DFT results

At the r²SCAN level, trigonal MgS3Sc2 (space group P-3m1) shows a mean Bader basin volume V_Bader of Mg of 5.6 Å^3, a mean Bader basin volume V_Bader of Sc of 10.8 Å^3 and a mean Bader basin volume V_Bader of S of 26.4 Å^3.

At the r²SCAN level, tetragonal Al8Rh (space group I4/mmm) shows a mean Bader basin volume V_Bader of Rh of 27.4 Å^3 and a mean Bader basin volume V_Bader of Al of 13.8 Å^3.

According to r²SCAN, tetragonal CoCuSn4 (space group P4/mmm) has a mean Bader basin volume V_Bader of Co of 15.0 Å^3, a mean Bader basin volume V_Bader of Cu of 15.5 Å^3 and a mean Bader basin volume V_Bader of Sn of 23.4 Å^3.

According to r²SCAN, orthorhombic Ir2La2Sn (space group Immm) has a mean Bader basin volume V_Bader of La of 21.6 Å^3, a mean Bader basin volume V_Bader of Ir of 25.3 Å^3 and a mean Bader basin volume V_Bader of Sn of 25.0 Å^3.

According to r2SCAN+rVV10, Tl6MgCl8 (space group Fm-3m) has a mean Bader basin volume V_Bader of Tl of 32.1 Å^3, a mean Bader basin volume V_Bader of Mg of 5.7 Å^3 and a mean Bader basin volume V_Bader of Cl of 31.6 Å^3.

According to r2SCAN+rVV10, monoclinic NiPdSb6 (space group C2/m) has a mean Bader basin volume V_Bader of Ni of 14.2 Å^3, a mean Bader basin volume V_Bader of Pd of 20.1 Å^3 and a mean Bader basin volume V_Bader of Sb of 27.6 Å^3.

At the r2SCAN+rVV10 level, monoclinic KNbS4 (space group C2/c) shows a mean Bader basin volume V_Bader of K of 21.0 Å^3, a mean Bader basin volume V_Bader of Nb of 12.6 Å^3 and a mean Bader basin volume V_Bader of S of 30.6 Å^3.

According to r²SCAN, monoclinic La2OS2 (space group P2_1/c) has a mean Bader basin volume V_Bader of La of 20.3 Å^3, a mean Bader basin volume V_Bader of O of 13.7 Å^3 and a mean Bader basin volume V_Bader of S of 29.8 Å^3.